With GGA-PBEsol, we obtain for TaSiC2 [P3m1] a volume of the unit cell of 146.0 Å³ and a number of atoms in the cell of 12. Calculations on InSb with GGA-PBEsol yield a volume of the unit cell of 277.4 Å³, a number of atoms in the cell of 8 and a volume per atom of 34.68 Å³. With r²SCAN, we obtain for B7C10N3 [P-4m2] a volume of the unit cell of 122.0 Å³ and a number of atoms in the cell of 20. Calculations on GaHgCsF6 [P312] with r²SCAN yield a volume of the unit cell of 178.9 Å³ and a number of formula units Z of 1. With rSCAN, we obtain for rock-salt SnTe [Fm-3m] a volume of the unit cell of 259.3 Å³ and a number of atoms in the cell of 8. Calculations on Mg8PbSi7F48 [R-3] with r²SCAN yield a volume of the unit cell (hexagonal axes, 192 atoms) of 2200 Å³ and a volume per atom of 11.46 Å³. Calculations on CrCuTe4 [P2/m] with r²SCAN yield a volume of the unit cell (Z = 1) of 162.1 Å³. With r²SCAN, we obtain for AgFeCr4S8 [F-43m] a volume of the unit cell (56 atoms) of 1020 Å³. Calculations on Cd4S3Te [Pm] with GGA-PBEsol yield a volume of the unit cell of 214.7 Å³ and a number of formula units Z of 1. Calculations on CuPt-type Ga2AsSb with r²SCAN yield a volume of the unit cell (hexagonal axes) of 309.6 Å³, a number of formula units Z of 3 and a volume per atom of 25.80 Å³. Calculations on PbCu2SeTe2 [Cmc21] with GGA-PBEsol yield a volume of the unit cell (Z = 4) of 655.7 Å³. Calculations on USi2 [I41/amd] with revTPSS yield a volume of the unit cell (Z = 4) of 209.6 Å³ and a volume per atom of 17.47 Å³. Calculations on Ge6S5Se [P-3m1] with r²SCAN yield a volume of the unit cell (Z = 1) of 240.5 Å³ and a volume per atom of 20.04 Å³. Calculations on Pt24PdCa7O48 [Cmmm] with GGA-PBEsol yield a volume of the unit cell (160 atoms) of 1872 Å³ and a volume per atom of 11.70 Å³. Calculations on MoNbSe4 [R3m] with rev-vdW-DF2 yield a volume of the unit cell (hexagonal axes) of 759.4 Å³ and a number of formula units Z of 6. With PBEsol+D3, we obtain for CuAlTe2 [I-42d] a volume of the unit cell of 424.5 Å³, a number of atoms in the cell of 16 and a volume per atom of 26.53 Å³.